r2SCAN meta-GGA gives CaPt₃Ag₂ [P6/mmm] a total magnetic moment of 0.00 μB per formula unit. HSE06 hybrid DFT predicts that AuNi₂VS₄ [P4̄2m] (remark: another spin order may be lower) has a total spin moment of 2.0 μB per formula unit. PBEsol+SOC gives GdSnS [P4/nmm] (remark: another spin order may be lower) a net magnetic moment of 6.98 μB/formula unit. r2SCAN meta-GGA predicts that CaCu₆O₈ [Fm3̄m] has a magnetic moment per formula unit of 1.98 μB. SCAN predicts that Hf₅CrN₆ [P4/mmm] (remark: another spin order may be lower) has a net moment of 2.70 μB/formula unit. r2SCAN meta-GGA gives Y₃FeGe₃ [C2/m] a total magnetic moment of 0.00 μB/formula unit. HSE06+D3(BJ) predicts that SnV2S5Te [P3m1] (remark: another spin order may be lower) has a total magnetic moment of 2.00 μB/formula unit. DFT (PBEsol) gives FeNiO₃ [R3̄] a total magnetization of 0.02 μB per formula unit. r2SCAN meta-GGA gives VNi₅Rh₂ [Pbam] a total spin moment of 3.19 μB/formula unit. DFT (PBEsol) predicts that Ru5Sn2Si [I4/mmm] (remark: doubtful; another spin order may be lower) has a magnetic moment of 1.24 μB/formula unit. r2SCAN meta-GGA predicts that RbCoCrF6 [F-43m] has a total magnetic moment per formula unit of 6.00 μB. r2SCAN meta-GGA predicts that Fe₆CoRh₂ [I4/mmm] has a magnetic moment per formula unit of 21.5 μB. r2SCAN meta-GGA predicts that KY₃Si₄ [Pmmn] has a magnetic moment per formula unit of 0.00 μB. r2SCAN meta-GGA predicts that NaY₄BiTe₄ [R3̄m] has a total spin moment per formula unit of 0.00 μB. DFT (PBE) gives MgMn6P4 [P-6m2] a magnetic moment of 0.00 μB per formula unit. r²SCAN+U predicts that PtCrO₂ [R3̄m] has a total magnetic moment per formula unit of 0.00 μB. r2SCAN meta-GGA gives Mn₅FeCo₆ [Cmmm] a total magnetization of 25.25 μB per formula unit. r2SCAN meta-GGA gives Hf₂CoAl₃ [P6₃/mmc] a net magnetic moment of 1.71 μB per formula unit. r2SCAN meta-GGA gives LaFe₂Pb [P6₃/mmc] (remark: another spin order may be lower) a net moment of 4.50 μB/formula unit. DFT (PBEsol) predicts that Zr3Co3Ge2Si [P-6] (remark: doubtful) has a total magnetic moment per formula unit of 0.49 μB. HSE06 hybrid DFT gives La₄Al₂O₉ [P2₁/c] a total magnetic moment of 0.00 μB/formula unit. r2SCAN meta-GGA predicts that Zn3Ga6Ge2SiAs3P9 [Cm] has a total spin moment of 0.00 μB/formula unit. r²SCAN+rVV10 predicts that Rh₂Ge₃Te₂Se [P1̄] has a magnetic moment per formula unit of 0.00 μB. AM05 predicts that IrCoCuAl3 [P4mm] has a total magnetic moment of 0.24 μB per formula unit.